Calculated properties

When Tl2BiP2S7 (C2/c) is calculated with r2SCAN0, the cell volume (96 atoms) is 2560 Å³.